DFT results

compound  symmetry  theory  DOS near E_F (about ±0.2 eV) [states/eV per atom]
Ca-Zr-Pt compound CaZr2Pt2  I4/mmm  MS1  0.458